- SnMn₂SeS₂ (C2/m): DFT-PBEsol (remark: not the ground state) unit cell volume 417.6 Å³, number of atoms in the cell 24
- Sn₆O (P3̄1m): DFT-HSE06 unit cell volume 168.9 Å³, number of atoms in the cell 7
- BaNiCr₃O₈ (R3̄m): PBE+U unit cell volume (hexagonal axes, 39 atoms) 574.9 Å³
- Y2ScAlO6 (P4/mmm): MACE-MPA-0 (machine-learned potential) unit cell volume 116.3 Å³, number of atoms in the cell 10